Formula	Symmetry	Method	Result
Zn$_{5}$TiZr$_{4}$	P4/mmm	DFT (PBEsol)	conventional cell volume 172.7 Å³; number of formula units Z 1
LaPdGe	P63/mmc	DFT (PBEsol)	conventional cell volume (Z = 2) 133.8 Å³
AlGaTe$_{2}$Se	Cc	r2SCAN+D3(BJ)-ATM	unit-cell volume (Z = 4) 595.9 Å³
ZnCN$_{2}$	I$\bar{4}$2d	HSE06 hybrid DFT	volume of the conventional unit cell 430.1 Å³; number of atoms in the cell 32
Al$_{2}$MgS$_{4}$	Fd$\bar{3}$m	HSE06 hybrid DFT	unit-cell volume (Z = 8) 1052 Å³
BaCaTi2O6	Amm2	DFT (PBE)	cell volume 253.5 Å³; number of formula units Z 2
Ga$_{2}$B$_{2}$As$_{3}$Sb	P1	DFT (PBEsol)	cell volume 151.5 Å³; number of atoms in the cell 8
K10Cd5OTe9	C2/m	r2SCAN+rVV10	unit cell volume (Z = 4) 3550 Å³
Zn$_{3}$Sb$_{2}$	Pn$\bar{3}$m	DFT (PBEsol)	volume of the conventional unit cell (Z = 2) 241.7 Å³
GdI$_{3}$O$_{9}$	P2$_{1}$/c	r2SCAN meta-GGA	unit-cell volume 797.1 Å³; number of atoms in the cell 52
Sn$_{4}$Ga$_{8}$Be$_{4}$As$_{16}$H	P2	r2SCAN meta-GGA	conventional cell volume (Z = 1) 727.0 Å³
defect chalcopyrite Ga$_{2}$CdTe$_{4}$	-	DFT (PBE)	unit-cell volume 469.1 Å³; number of formula units Z 2
In$_{2}$PAs	P$\bar{4}$m2	DFT (PBE)	unit-cell volume (4 atoms) 112.1 Å³
Ti2Rh3Pt3	Pmmm	r2SCAN meta-GGA	conventional cell volume 115.4 Å³; number of formula units Z 1
Cs$_{2}$PoO$_{3}$	P321	r2SCAN+rVV10	cell volume V (12 atoms) 311.0 Å³
rock-salt YTe	Fm-3m	DFT (PBE)	volume of the unit cell 234.6 Å³; number of formula units Z 4
Na3F2Cl	P-3m1	HSE06 hybrid DFT	volume of the conventional unit cell (6 atoms) 93.57 Å³
SnHgMg$_{2}$	Fm$\bar{3}$m	DFT (PBEsol)	unit-cell volume (Z = 4) 351.5 Å³
CdCaNH	P6$_{3}$mc	MS-B86bl	conventional cell volume 124.3 Å³; number of atoms in the cell 8
Al$_{7}$Cd	Fm$\bar{3}$m	DFT-LDA	unit cell volume (32 atoms) 532.9 Å³
TiSrO$_{3}$	Imma	DFT-LDA	cell volume 230.4 Å³; number of atoms in the cell 20; volume per atom 11.52 Å³
CuSnP$_{2}$O$_{8}$	P2$_{1}$/m	r2SCAN+U	unit-cell volume (Z = 2) 286.6 Å³
MgAg7Ga2Sn2	Cmmm	r2SCAN meta-GGA	conventional cell volume (24 atoms) 456.7 Å³; volume per atom 19.03 Å³
In$_{4}$As$_{2}$Se$_{9}$	P31m	r2SCAN+rVV10	volume of the conventional unit cell 372.1 Å³; number of atoms in the cell 15; volume per atom 24.81 Å³